Simulation summary

GeTa2O6 (Cc), As on Ge's site by r2SCAN with HSE06 band edges → emission width at 300 K (hole capture at charge 0) 0.52 eV
half-Heusler TiPdSb, double counting: fixed, kelvin: 600 by PBEsol+DMFT at 600 K with a fixed double counting, paramagnetic → paramagnet's gap by DMFT 0.0 eV, mass enhancement by DMFT 1.50, electronic heat capacity coefficient γ by DMFT, per formula unit 17.8 mJ/(mol K²), paramagnet's largest lasting local moment along one axis by DMFT 0.70 μB, largest instantaneous local moment along one axis by DMFT 1.73 μB
ordered ZrS1.5Se0.5 (C2/m, no. 12), 2D slab, 2 monolayers by HSE03 → calculated smallest direct gap 1.397 eV
Y3Ag3Ga8 (C2/m, no. 12), Lu substitutional on Y (Lu_Y) (17-fold site), 1/6 substitution by r²SCAN → density of states within about 0.4 eV of the Fermi level 0.263 states/eV per atom
ScTaO4 (Pnc2, no. 30) by r²SCAN → electron mass (along c) 0.85 m_e, electron mass (along b) 2.5 m_e, electron mass (along a) 3.4 m_e
Sc5TiAs6 (010) surface (C2/m, no. 12), t_film = 5.7 Å by HSE06 → density of states within about 0.2 eV of the Fermi level 0.390 states/eV per atom
Pt3Au2Cu (P-3m1, no. 164) by HSEsol → density of states within about 0.2 eV of the Fermi level 0.338 states/eV per atom
Ba4RhAu (P4/mmm, no. 123) by PET-OMat-S (machine-learned potential) → formation energy -0.31 eV per atom
minyulite (KAl2(PO4)2(OH)·4H2O) by r2SCAN+rVV10 → electron mass within layers 0.55 m_e, electron density of states mass 0.54 m_e, effective density of conduction states at 300 K 1e+19 per cm³, distance to the next conduction band 1.22 eV, hole mass 18 m_e, hole mass within layers 19 m_e
Sn2S3Se (C2/m) by HSE06+D3(BJ) → formation energy -0.57 eV per atom
PrZnSbO (P4/nmm, no. 129) by r2SCAN+rVV10 → shear modulus 29 GPa, Young's modulus 77 GPa
Ga3AlN4 (P-43m), N on Al's site by DD-RSH-CAM → transition level above valence band (+2/+1) 1.43 eV, transition level below conduction band (+2/+1) 2.71 eV, transition level above valence band (+1/0) 2.70 eV, transition level below conduction band (+1/0) 1.44 eV, transition level above valence band (0/-1) 2.82 eV, transition level below conduction band (0/-1) 1.32 eV
alpha-quartz SiO2 (P3_221, no. 154), S substitutional on O next to an interstitial Li atom (S_O–Li_i) by HSE06 (remark: S_O–Li_i(+1) is lower with its parts further apart; S_O(+2) may not be converged; the host may rearrange around S_O(+2)) → binding energy (positive if they attract) (Fermi level at the valence band's top) -2.10 eV
orthorhombic BaF2 (Pnma, no. 62), Sr substitutional on Ba (Sr_Ba), defect formation energy minimized over growth conditions by r2SCAN with HSE06 band edges (remark: further charges may be stable) → formation energy with Fermi level in mid gap 0.18 eV
ordered In0.8Ga0.2As0.6Sb0.4 (R3m, no. 160) by N12 → lowest optical phonon at the zone centre (negative if imaginary) 25.71 cm⁻¹
Sr2Au5Zn5 (Pmmm) by r²SCAN → states at the Fermi level per eV per atom of its element (Sr 4d) 0.54, states at the Fermi level per eV per atom of its element (Au 5d) 0.065, states at the Fermi level per eV per atom of its element (Zn 3d) 0.007